DFT results

| Crystal | Space group | Case | Functional | Result | experiment |
|---|---|---|---|---|---|
| yttrium nickel nitride (YNiN) | P4_2/mmc | - | DFT (r2SCAN) | calculated density 6.25 g/cm³; formation energy with respect to competing phases 236 meV atom⁻¹; cohesive energy per atom 5.59 eV atom⁻¹; total DOS at the Fermi energy 0.32 per eV per atom | - |
| EuB6 | Pm-3m | - | DFT (PBE) | calculated density 5.02 g/cm³; formation energy with respect to competing phases -138 meV atom⁻¹; cohesive energy per atom 6.12 eV atom⁻¹; total DOS at the Fermi energy 0.37 per eV per atom | density = 4.91 g/cm³ (cubic, 298 K) |
| SbNOF6 | R3 | - | DFT (r2SCAN) | calculated density 3.50 g/cm³; cohesive energy per atom 3.58 eV atom⁻¹ | - |
| Sc3RhPd2Al3 | P-62m | - | DFT (r2SCAN) | calculated density 5.64 g/cm³; cohesive energy per atom 4.95 eV atom⁻¹; total DOS at the Fermi energy 0.89 per eV per atom | - |
| GaCa2GeN2 | P4mm | - | r2SCAN+rVV10 | calculated density 4.43 g/cm³; formation energy with respect to competing phases 19 meV atom⁻¹; cohesive energy per atom 4.41 eV atom⁻¹; total DOS at the Fermi energy 0.14 per eV per atom | - |
| thulium scandium sulfide (TmScS3) | R32 | - | DFT (r2SCAN) | calculated density 4.54 g/cm³; formation energy with respect to competing phases 34 meV atom⁻¹ | - |
| AlSi3As | Cc | - | r2SCAN+rVV10 | calculated density 2.87 g/cm³; formation energy with respect to competing phases 217 meV atom⁻¹; cohesive energy per atom 4.28 eV atom⁻¹ | - |
| half-Heusler IrTaGe | - | - | DFT (PBEsol) | calculated density 13.98 g/cm³ | - |
| cesium tantalum chloride (CsTaCl6) | F-43m | - | r2SCAN+rVV10 | calculated density 3.38 g/cm³; formation energy with respect to competing phases 31 meV atom⁻¹; cohesive energy per atom 4.02 eV atom⁻¹ | - |
| copper zirconium sulfide (CuZr3S6) | Cm | - | DFT (r2SCAN) | calculated density 4.23 g/cm³; cohesive energy per atom 5.45 eV atom⁻¹; total DOS at the Fermi energy 0.352 per eV per atom | - |
| lithium magnesium tin selenide (Li2MgSnSe4) | P2/m | - | r2SCAN+rVV10 | calculated density 4.80 g/cm³; formation energy with respect to competing phases 58 meV atom⁻¹; cohesive energy per atom 3.45 eV atom⁻¹ | Li2MgSnSe4 (orthorhombic): density = 3.867 g/cm³ (calculated from X-ray cell) |
| manganese vanadium oxide (MnV5O6) | C2/m | - | PBE+U | calculated density 5.27 g/cm³ | - |
| tungsten cobalt silicide (WCoSi) | P4_122 | non-spin-polarized | DFT (r2SCAN) | calculated density 12.48 g/cm³; cohesive energy per atom 6.11 eV atom⁻¹; total DOS at the Fermi energy 0.739 per eV per atom | - |
| Sn | P6_122 | - | DFT (PBE) | calculated density 4.98 g/cm³; cohesive energy per atom 3.14 eV atom⁻¹ | Sn (I41/amd): cohesive energy = 3.12 eV per atom (0 K); Sn (white tin (tetragonal), I41/amd): density = 7.31 g/cm³ |
| barium aluminum germanide (BaAlGe) | P6_3/mmc | - | DFT (r2SCAN) | calculated density 4.62 g/cm³; cohesive energy per atom 3.75 eV atom⁻¹; total DOS at the Fermi energy 0.45 per eV per atom | - |
| Lu-Pt-Be compound LuPtBe | P6_3/mmc | - | DFT (r2SCAN) | calculated density 12.29 g/cm³; formation energy with respect to competing phases 47 meV atom⁻¹; cohesive energy per atom 5.53 eV atom⁻¹; total DOS at the Fermi energy 0.55 per eV per atom | - |
| lead niobium oxide (PbNb2O6) | P-31m | - | DFT (PBEsol) | calculated density 6.328 g/cm³; mean nearest-neighbour distance 2.047 angstrom; unit-cell edge length a 5.304 angstrom; unit-cell edge length c 5.266 angstrom; avg. NN distance at the Nb site (6 neighbors) 1.985 angstrom | PbNb2O6 (phase not stated): density = 6.6 g/cm³ (298 K) |
| Hf3Ni4Be2Si2 | Immm | - | DFT (r2SCAN) | calculated density 9.67 g/cm³; cohesive energy per atom 5.59 eV atom⁻¹; total DOS at the Fermi energy 0.43 per eV per atom | - |
| calcium cadmium antimonide (Ca2CdSb2) | Cmc2_1 | - | r2SCAN+rVV10 | calculated density 4.94 g/cm³; formation energy with respect to competing phases -35 meV atom⁻¹; cohesive energy per atom 3.23 eV atom⁻¹ | - |
| Cs-Tl-Sn-Bi compound Cs3Tl3SnBi2 | Pmn2_1 | - | DFT (PBE) | calculated density 5.60 g/cm³; cohesive energy per atom 2.08 eV atom⁻¹ | - |
| titanium cobalt boride (TiCoB) | Pmma | - | DFT (r2SCAN) | calculated density 6.35 g/cm³; formation energy with respect to competing phases 5 meV atom⁻¹; cohesive energy per atom 5.89 eV atom⁻¹; total DOS at the Fermi energy 0.38 per eV per atom | - |
| Mg-Cd compound Mg2Cd | I4/mmm | - | DFT (r2SCAN) | calculated density 4.13 g/cm³; formation energy with respect to competing phases 37 meV atom⁻¹; cohesive energy per atom 1.55 eV atom⁻¹; total DOS at the Fermi energy 0.33 per eV per atom | - |
| barium iron telluride (BaFe2Te3) | Amm2 | - | r2SCAN+rVV10 | calculated density 5.81 g/cm³; formation energy with respect to competing phases 36 meV atom⁻¹; cohesive energy per atom 4.00 eV atom⁻¹ | - |
| lithium actinium titanium oxide (LiAcTi2O6) | R3 | - | DFT (r2SCAN) | calculated density 5.94 g/cm³; formation energy with respect to competing phases 65 meV atom⁻¹; cohesive energy per atom 6.45 eV atom⁻¹ | - |
| La3PCl3 | Pm-3m | - | DFT (r2SCAN) | calculated density 4.53 g/cm³; formation energy with respect to competing phases 59 meV atom⁻¹; cohesive energy per atom 4.89 eV atom⁻¹; total DOS at the Fermi energy 0.43 per eV per atom | - |
| lithium aluminum vanadium oxide (LiAlV4O6) | C2 | - | r2SCAN+U | calculated density 4.93 g/cm³; formation energy with respect to competing phases 57 meV atom⁻¹ | - |
| zirconium niobium nitride (Zr2NbN2) | P4/nmm | - | DFT (r2SCAN) | calculated density 7.48 g/cm³; cohesive energy per atom 7.03 eV atom⁻¹; total DOS at the Fermi energy 0.42 per eV per atom | - |
| scandium zirconium sulfide (Sc2Zr3S7) | C2/m | - | DFT (PBEsol) | calculated density 4.16 g/cm³; total DOS at the Fermi energy 0.26 per eV per atom | - |
| iron chromium bromide (FeCrBr4) | Pc | - | r2SCAN+U+rVV10 | calculated density 4.53 g/cm³ | - |
| HeAl8 | Fm-3m | - | DFT (r2SCAN) | calculated density 2.61 g/cm³; cohesive energy per atom 2.78 eV atom⁻¹; total DOS at the Fermi energy 0.321 per eV per atom | - |
| SnGe8Si | P1 | non-spin-polarized | DFT (r2SCAN) | calculated density 5.12 g/cm³; cohesive energy per atom 3.87 eV atom⁻¹ | - |
| Ca-Cu-Ga compound CaCu2Ga2 | I4/mmm | - | DFT (r2SCAN) | calculated density 5.78 g/cm³; formation energy with respect to competing phases 28 meV atom⁻¹; cohesive energy per atom 3.44 eV atom⁻¹; total DOS at the Fermi energy 0.45 per eV per atom | - |